First-principles data

Nb5Te4 (space group I4/m)
functional: r²SCAN+rVV10
highest plasma frequency of any direction: 3.27 eV
difference between the highest and the lowest plasma frequency: 0.75 eV

cubic antiperovskite Ba3NSn
functional: r²SCAN
formation energy: -0.68 eV per atom

BaLiSb (space group P6_3/mmc)
functional: PBEsol
formation energy: -0.97 eV per atom

3R-cuprous aluminate
functional: PBEsol
lowest optical phonon at the zone centre (negative if imaginary): 154.8 cm⁻¹
mean lattice thermal conductivity at 300 K: 60.78 W/(m K)
lattice thermal conductivity across the c axis at 300 K: 55.63 W/(m K)
lattice thermal conductivity along the c axis at 300 K: 71.07 W/(m K)
mean lattice thermal conductivity at 300 K with a single isotope of each element: 61.62 W/(m K)
observed: thermal conductivity 3.5 W/(m K) (delafossite, 298 K, bulk material)